Q: What does r2SCAN+rVV10 give for amorphous SnO2/HfO2-doped ZnO (12 mol% SnO2 and 8 mol% HfO2) (remark: a learned potential made the glass)?
A: The density is 6.23 g/cm³.

Q: What does r2SCAN+U give for Mo7Si16PO48 [P1]?
A: The density is 3.79 g/cm³ and the energy above competing phases is 126 meV/atom.

Q: What does r2SCAN+rVV10 give for amorphous TiO2/Al2O3-doped SiO2 (11.9 mol% TiO2 and 8.1 mol% Al2O3) (remark: a learned potential made the glass)?
A: The density is 2.439 g/cm³, the Young's modulus is 68.272 GPa, the mean coordination of the cations is 4.068, the mean bond length is 1.665 Å and the formation energy is -3.005 eV/atom.

Task: estimate the r2SCAN meta-GGA result for Ti4Sb2N [I4/mmm].
Answer: density 6.17 g/cm³

Q: What does r2SCAN+rVV10 give for SrBC2 [C2/m]?
A: The density is 3.72 g/cm³, the energy above competing phases is 40 meV/atom and the cohesive energy is 6.18 eV/atom.

Q: What does r2SCAN+rVV10 give for amorphous Zn0.51Sn0.49O1.49 (remark: a learned potential made the glass)?
A: The density is 6.20 g/cm³.

Task: estimate the DFT (PBEsol) result for trigonal AcHf2N3 [#164].
Answer: density 12.69 g/cm³, energy above competing phases 14 meV/atom and states at Fermi level 0.24 per eV per atom

Task: estimate the r2SCAN+rVV10 result for amorphous Si0.1Se0.9 (remark: a learned potential made the glass).
Answer: density 3.96 g/cm³

Task: estimate the DFT (PBEsol) result for cubic ZnCuCr4Se8 [#216].
Answer: density 5.854 g/cm³, mean distance to the nearest neighbour 2.417 Å, lattice constant a 10.32 Å, mean distance from Cu to its 4 nearest neighbours 2.368 Å and mean distance from Zn to its 4 nearest neighbours 2.415 Å

Task: estimate the r2SCAN meta-GGA result for cubic Ti2TcFe [#225].
Answer: density 7.43 g/cm³, energy above competing phases 6 meV/atom, cohesive energy 5.45 eV/atom and states at Fermi level 0.47 per eV per atom

Q: What does r2SCAN meta-GGA give for monoclinic Y2MgMoO6 [#14]?
A: The density is 5.62 g/cm³, the energy above competing phases is 75 meV/atom and the cohesive energy is 6.40 eV/atom.

Q: What does r2SCAN+rVV10 give for amorphous SiO2/La2O3-doped HfO2 (10.4 mol% SiO2 and 3.6 mol% La2O3) (remark: a learned potential made the glass)?
A: The density is 8.407 g/cm³, the Young's modulus is 130.567 GPa, the mean coordination of the cations is 6.095, the mean bond length is 2.102 Å and the formation energy is -3.650 eV/atom.

Task: estimate the a learned potential result for amorphous Si79Mg11Ti10 oxide.
Answer: density 2.317 g/cm³, number density 67.337 atoms/nm³ and mean coordination of the cations 4.107

Task: estimate the r2SCAN+rVV10 result for Be5Te4S [I-4].
Answer: density 4.74 g/cm³, energy above competing phases 39 meV/atom and cohesive energy 3.83 eV/atom

Q: What does r2SCAN meta-GGA give for CaVO3F [Pmn21] (no spin)?
A: The density is 3.25 g/cm³ and the cohesive energy is 5.84 eV/atom.

Q: What does r2SCAN meta-GGA give for tetragonal W3Pb [#123]?
A: The density is 16.06 g/cm³, the energy above competing phases is 199 meV/atom, the cohesive energy is 6.48 eV/atom and the states at Fermi level is 0.45 per eV per atom.

Task: estimate the r2SCAN+rVV10 result for amorphous Y2O3-HfO2 (37 mol% Y2O3, balance HfO2) (remark: a learned potential made the glass).
Answer: density 7.08 g/cm³

Task: estimate the r2SCANh result for monoclinic CuHg8Zn7O16 [#12].
Answer: density 9.44 g/cm³ and energy above competing phases 73 meV/atom

Task: estimate the r2SCAN meta-GGA result for α-manganese(II) molybdate [#12].
Answer: density 4.21 g/cm³, energy above competing phases 23 meV/atom and cohesive energy 5.51 eV/atom
When it is measured, the density is 4.05 g/cm³ (monoclinic, 298 K).

Task: estimate the r2SCAN+rVV10 result for Si2CO6 [R-3].
Answer: density 2.08 g/cm³, energy above competing phases 30 meV/atom and cohesive energy 6.29 eV/atom

Task: estimate the r2SCAN meta-GGA result for AgMo6Se8 [R-3].
Answer: density 6.94 g/cm³, energy above competing phases 41 meV/atom, cohesive energy 4.35 eV/atom and states at Fermi level 0.68 per eV per atom

Task: estimate the r2SCAN meta-GGA result for monoclinic Hg2As3P [#4].
Answer: density 6.90 g/cm³ and cohesive energy 2.12 eV/atom

Q: What does HSE06 hybrid DFT give for orthorhombic Cs2PbF2Br2Cl2 [#69]?
A: The density is 4.119 g/cm³, the mean distance to the nearest neighbour is 2.675 Å, the lattice constant a is 10.19 Å, the lattice constant b is 10.75 Å, the lattice constant c is 10.92 Å and the mean distance from the Pb site to its 2 nearest neighbours is 2.096 Å.

Task: estimate the r2SCAN meta-GGA result for monoclinic Mg8Tl [#12].
Answer: density 3.27 g/cm³, energy above competing phases 8 meV/atom, cohesive energy 1.77 eV/atom and states at Fermi level 0.38 per eV per atom

Task: estimate the r2SCAN meta-GGA result for Pb4SnTeS4 [R3m].
Answer: density 7.21 g/cm³, energy above competing phases 30 meV/atom and cohesive energy 3.43 eV/atom

Q: What does r2SCAN meta-GGA give for W53Ca32B15 glass (remark: a learned potential made the glass)?
A: The density is 7.996 g/cm³, the mean coordination is 11.5, the mean bond length is 3.055 Å and the formation energy is 0.394 eV/atom.

Task: estimate the r2SCAN meta-GGA result for full-Heusler Cu2MnIn.
Answer: density 8.39 g/cm³, energy above competing phases 25 meV/atom, cohesive energy 3.41 eV/atom and states at Fermi level 0.34 per eV per atom
Experiment gives it a density of 8.24 g/cm³ (Heusler).

Task: estimate the r2SCAN+U result for Cs2Ni2Mo3O12 [P213].
Answer: density 4.58 g/cm³ and energy above competing phases -12 meV/atom

Q: What does r2SCAN meta-GGA give for MgTi3N4 [Pm-3m]?
A: The density is 4.90 g/cm³, the energy above competing phases is 7 meV/atom, the cohesive energy is 6.13 eV/atom and the states at Fermi level is 0.24 per eV per atom.

Task: estimate the r2SCAN meta-GGA result for tetragonal KNi2S2 [#139].
Answer: density 4.06 g/cm³, energy above competing phases 41 meV/atom, cohesive energy 3.94 eV/atom and states at Fermi level 0.58 per eV per atom

Task: estimate the LAK result for cubic AcAs [#225].
Answer: density 7.25 g/cm³

Task: estimate the r2SCAN meta-GGA result for cubic Rb2TlRuF6 [#225].
Answer: density 5.121 g/cm³, mean distance to the nearest neighbour 2.308 Å, lattice constant a 9.149 Å and mean distance from the Tl site to its 6 nearest neighbours 2.572 Å